{"compound": "SrMg30FeO32", "space_group": "P4/mmm", "method": "r2SCAN+U", "C11 [GPa]": 294, "C12 [GPa]": 91.1, "C13 [GPa]": 95.2, "C33 [GPa]": 303, "C44 [GPa]": 143, "C66 [GPa]": 137}
{"compound": "Sc4Ga3", "space_group": "R-3", "method": "r2SCAN", "C15 [GPa]": 17.8}
{"compound": "N2TeS2", "space_group": "C2/m", "method": "r2SCAN+rVV10", "C44 [GPa]": 4.5, "C55 [GPa]": 3.1, "C66 [GPa]": 25.7, "C15 [GPa]": -1.9, "C25 [GPa]": 1.9, "C35 [GPa]": -0.5}
{"compound": "Li2Th(AsO4)2", "space_group": "P2_1/c", "method": "r2SCAN", "C11 [GPa]": 92.7, "C12 [GPa]": 50.5, "C13 [GPa]": 49.5, "C22 [GPa]": 107, "C23 [GPa]": 37.0, "C33 [GPa]": 153}
{"compound": "Ta6NbW5", "space_group": "Immm", "method": "r2SCAN", "C11 [GPa]": 325, "C12 [GPa]": 193, "C13 [GPa]": 216, "C22 [GPa]": 351, "C23 [GPa]": 188, "C33 [GPa]": 327}
{"compound": "Ca2BiNbO6", "space_group": "Cmc2_1", "method": "r2SCAN", "C44 [GPa]": 27.7, "C55 [GPa]": 27.0, "C66 [GPa]": 9.4}
{"compound": "V7B4C4", "space_group": "Immm", "method": "r2SCAN", "C44 [GPa]": 204, "C55 [GPa]": 202, "C66 [GPa]": 274}
{"compound": "LaHfPt2Al", "space_group": "I-4m2", "method": "r2SCAN", "C11 [GPa]": 150, "C12 [GPa]": 117, "C13 [GPa]": 105, "C33 [GPa]": 178, "C44 [GPa]": 25.6, "C66 [GPa]": 41.1}
{"compound": "Ca2SnGe", "space_group": "P21/m", "method": "r2SCAN", "C11 [GPa]": 83.6, "C12 [GPa]": 25.5, "C13 [GPa]": 26.5, "C22 [GPa]": 95.9, "C23 [GPa]": 24.8, "C33 [GPa]": 81.8}
{"compound": "Ni2SiAs", "space_group": "Pbca", "method": "r2SCAN", "C44 [GPa]": 66.0, "C55 [GPa]": 110, "C66 [GPa]": 70.0}
{"compound": "MgCoP", "space_group": "Pnma", "method": "r2SCAN", "C44 [GPa]": 94.0, "C55 [GPa]": 82.3, "C66 [GPa]": 64.0}
{"compound": "CsYbP2O7", "space_group": "P2_1/c", "method": "r2SCAN", "C46 [GPa]": -1.3}
{"compound": "C13H10N2O4", "space_group": "P-1", "method": "r2SCAN+rVV10", "C11 [GPa]": 25.4, "C12 [GPa]": 7.7, "C13 [GPa]": 9.6, "C22 [GPa]": 18.9, "C23 [GPa]": 7.3, "C33 [GPa]": 25.5}
{"compound": "C18H30CdN4O6S2", "space_group": "P-1", "method": "r2SCAN+rVV10", "C24 [GPa]": 4.5, "C25 [GPa]": 2.3, "C26 [GPa]": -7.2, "C34 [GPa]": 2.0, "C35 [GPa]": -0.3, "C36 [GPa]": -1.6}
{"compound": "AgIn6Sn", "space_group": "P-1", "method": "r2SCAN", "C11 [GPa]": 56.6, "C12 [GPa]": 33.8, "C13 [GPa]": 34.3, "C22 [GPa]": 58.8, "C23 [GPa]": 34.5, "C33 [GPa]": 52.3}
{"compound": "Sc3Ga5", "space_group": "Pnma", "method": "r2SCAN", "C11 [GPa]": 120, "C12 [GPa]": 48.3, "C13 [GPa]": 86.5, "C22 [GPa]": 170, "C23 [GPa]": 49.1, "C33 [GPa]": 121}
{"compound": "Ba2Zn5Si3", "space_group": "P4mm", "method": "r2SCAN", "C11 [GPa]": 112, "C12 [GPa]": 34.9, "C13 [GPa]": 42.9, "C33 [GPa]": 101, "C44 [GPa]": 55.3, "C66 [GPa]": 41.9}
{"compound": "YPt5Ge2", "space_group": "Immm", "method": "r2SCAN", "C11 [GPa]": 195, "C12 [GPa]": 152, "C13 [GPa]": 130, "C22 [GPa]": 335, "C23 [GPa]": 158, "C33 [GPa]": 235}
{"compound": "Ba2CaIr", "space_group": "Immm", "method": "r2SCAN+rVV10", "C11 [GPa]": 40.3, "C12 [GPa]": 11.0, "C13 [GPa]": 11.0, "C22 [GPa]": 60.4, "C23 [GPa]": 5.7, "C33 [GPa]": 15.4}
{"compound": "AgIn5Se4S4", "space_group": "P-42m", "method": "r2SCAN+rVV10", "C11 [GPa]": 50.3, "C12 [GPa]": 35.6, "C13 [GPa]": 25.9, "C33 [GPa]": 40.0, "C44 [GPa]": 18.5, "C66 [GPa]": 28.7}
{"compound": "MgNiRhSn", "space_group": "F-43m", "method": "r2SCAN", "C11 [GPa]": 148, "C12 [GPa]": 145, "C44 [GPa]": 85.9}
{"compound": "Mn2WSe4", "space_group": "P1", "method": "r2SCAN", "C45 [GPa]": 0.8, "C46 [GPa]": 0.0, "C56 [GPa]": 0.4}
{"compound": "TlNdP2S7", "space_group": "P21/c", "method": "r2SCAN+rVV10", "C11 [GPa]": 44.0, "C12 [GPa]": 18.3, "C13 [GPa]": 18.1, "C22 [GPa]": 45.1, "C23 [GPa]": 20.6, "C33 [GPa]": 69.3}
{"compound": "orthorhombic lithium superoxide", "method": "r2SCAN", "C11 [GPa]": 134, "C12 [GPa]": 46.0, "C13 [GPa]": 25.9, "C22 [GPa]": 146, "C23 [GPa]": 18.2, "C33 [GPa]": 67.5}
{"compound": "KLaPdO3", "space_group": "C2/m", "method": "r2SCAN", "C44 [GPa]": 25.2, "C55 [GPa]": 29.0, "C66 [GPa]": 56.4, "C15 [GPa]": 13.7, "C25 [GPa]": 4.4, "C35 [GPa]": -0.2}
{"compound": "CeCr2Al20", "space_group": "Fd-3m", "method": "r2SCAN", "C11 [GPa]": 176, "C12 [GPa]": 51.8, "C44 [GPa]": 69.7}
{"compound": "CoNi2InN", "space_group": "P4/mmm", "method": "r2SCAN", "C11 [GPa]": 283, "C12 [GPa]": 156, "C13 [GPa]": 140, "C33 [GPa]": 356, "C44 [GPa]": 65.9, "C66 [GPa]": 58.0}
{"compound": "V5As4", "space_group": "I4/m", "method": "r2SCAN", "C16 [GPa]": 2.5}
{"compound": "NbV2Ru3", "space_group": "P4/mmm", "method": "r2SCAN", "C11 [GPa]": 424, "C12 [GPa]": 158, "C13 [GPa]": 183, "C33 [GPa]": 372, "C44 [GPa]": 88.4, "C66 [GPa]": 81.7}
{"compound": "Cu5Al", "space_group": "C2/m", "method": "r2SCAN", "C11 [GPa]": 228, "C12 [GPa]": 142, "C13 [GPa]": 95.8, "C22 [GPa]": 181, "C23 [GPa]": 140, "C33 [GPa]": 228}
{"compound": "Cu2SiSeS2", "space_group": "Imm2", "method": "r2SCAN", "C44 [GPa]": 50.4, "C55 [GPa]": 45.6, "C66 [GPa]": 22.7}
{"compound": "La3Mg7Ag4", "space_group": "C2/m", "method": "r2SCAN", "C11 [GPa]": 73.5, "C12 [GPa]": 41.7, "C13 [GPa]": 33.7, "C22 [GPa]": 74.6, "C23 [GPa]": 41.6, "C33 [GPa]": 62.9}